Calculations on hexagonal aluminum monoselenide (P6$_{3}$/mmc) (temperature: 600, bands: hse06, carriers: holes, doping: 19) with strained cells' stresses (r²SCAN+rVV10) yield a longitudinal elastic constant c$_{l}$ (input to AMSET) of 56 GPa.

Calculations on rock-salt ScN (Fm-3m) with strained cells' stresses (r²SCAN) yield a longitudinal elastic constant c$_{l}$ (input to AMSET) of 438 GPa.

With strained cells' stresses (r²SCAN), we obtain for cubic MoSI (F-43m) (temperature: 900, bands: hse06, carriers: electrons, doping: 19) a longitudinal elastic constant c$_{l}$ (input to AMSET) of 94 GPa.